DFT results

compound & symmetry & theory & result \\
\hline
Mo$_{2}$UB$_{6}$ & Immm & DFT-r2SCAN & cell volume V 185.0 Å³; number of atoms in the cell 18 \\
PbRhHfLi & F$\bar{4}$3m & DFT-r2SCAN & cell volume V (16 atoms) 273.7 Å³ \\